Calculated properties

MgVO3 (space group R-3), spins ferromagnetic / r2SCAN+D3(BJ)-ATM / formation enthalpy: -2.80 eV per atom
Rb$_3$K(TeO$_3$)$_2$ (space group No. 164) / DFT-r2SCAN / E(VB) − E(VB−1): 0.00 eV